Simulation summary

DFT (r2SCAN) gives the rubidium cadmium technetium bromide Rb2CdTcBr6 (Fm-3m, #225) a magnetic moment of 0.00 μB/formula unit.
r2SCAN+rVV10 predicts that LiGeBO4 (I-4, #82) has a magnetic moment of 0.00 μB/formula unit.
hybrid DFT (HSE06) gives intermetallic PtPdFe3 (I4mm, #107) (remark: another spin order may be lower) a magnetic moment of 9.65 μB/formula unit.
DFT (r2SCAN) predicts that Hf7B10N2 (P-3m1, #164) (remark: the magnetic order is undecided) has a magnetic moment of 0.30 μB/formula unit.
DFT (r2SCAN) gives intermetallic La8FeCo2 (C2/m, #12) a magnetic moment of 0.00 μB/formula unit.
DFT-PBEsol predicts that the manganese cobalt telluride MnCoTe (F-43m, #216) has a magnetic moment of 4.00 μB/formula unit.
optB88-vdW predicts that CoNi3Cu4 (Cmm2) (remark: another spin order may be lower) has a magnetic moment of 2.35 μB/formula unit.
DFT-PBEsol predicts that intermetallic Mn2Ni4MgGa (R-3m, #166) (remark: another spin order may be lower) has a magnetic moment of 8.35 μB/formula unit.
DFT (r2SCAN) gives Al2WO5 (C2) (remark: the magnetic order is undecided) a magnetic moment of 0.39 μB/formula unit.
DFT (r2SCAN) gives Tm2HfN3 (Immm) (remark: 4f moments left out) a magnetic moment of 0.00 μB/formula unit.
DFT-PBE predicts that CaCu2GeSe4 (I-42m, #121) has a magnetic moment of 0.00 μB/formula unit.
DFT-PBEsol predicts that Tl2SnF6 (P-3m1) has a magnetic moment of 0.00 μB/formula unit.
r2SCAN+rVV10 gives K2BaSrSb2 (P-6m2) a magnetic moment of 0.00 μB/formula unit.
DFT (r2SCAN) predicts that Sm2O3 (C2/m) (remark: 4f moments left out) has a magnetic moment of 0.00 μB/formula unit.
DFT (r2SCAN) gives Y3MnIn3Ge2 (P-62m) a magnetic moment of 0.00 μB/formula unit.
DFT (r2SCAN) gives intermetallic U2Ga3Al (P63/mmc, #194) a magnetic moment of 0.00 μB/formula unit.
DFT (r2SCAN) gives LiCuP2N4 (C2221, #20) a magnetic moment of 0.00 μB/formula unit.
DFT (r2SCAN) gives CsAuTeO5 (Cmcm, #63) a magnetic moment of 0.00 μB/formula unit.
r2SCAN+rVV10 predicts that LaIr3Si2 (P6/mmm) has a magnetic moment of 0.00 μB/formula unit.
r2SCAN+U gives the zinc iron indium oxide ZnFeInO4 (P4/mmm, #123) a magnetic moment of 0.00 μB/formula unit.
optB86b-vdW+SOC gives the iron aluminum tin carbide Fe6AlSnC2 (Fm-3m, #225) (remark: another spin order may be lower) a magnetic moment of 5.26 μB/formula unit.
DFT (r2SCAN) predicts that intermetallic Ni3Be4 (P42/mnm, #136) has a magnetic moment of 0.00 μB/formula unit.
r2SCAN+U+rVV10 gives the tungsten fluoride WF3 (C2/m, #12) a magnetic moment of 0.00 μB/formula unit.
r2SCAN+rVV10 gives TlAg2AsS4 (I-42m, #121) a magnetic moment of 0.00 μB/formula unit.